{"compound": "triclinic In₂LuAlSe₄S₂", "space_group": "No. 1", "method": "DFT (LDA)", "remark": "doubtful: it includes the strain energy of another functional's geometry", "mixing energy relative to In₂LuAlS₆ and In₂LuAlSe₆ in the R3 structure [meV per atom]": 7.635}